Computed values

According to DFT-r2SCAN, Y5Hf3N8 (R-3m) has a unit-cell volume (hexagonal axes, Z = 3) of 637.0 Å³ and a volume per atom of 13.27 Å³.
According to DFT-r2SCAN, Ta3Co5B2 (P4/mbm) has a unit-cell volume of 230.2 Å³ and a number of formula units Z of 2.